NdMgGa in P-62m; r²SCAN; reflectivity for light of wavelength 450 nm: 52 %; reflectivity for light of wavelength 550 nm: 61 %; reflectivity for light of wavelength 633 nm: 60 %; reflectivity for light of wavelength 650 nm: 60 %
KNa2HfCl8 in P2/m, #10; r2SCAN+rVV10; electron effective mass along a: 0.12 mₑ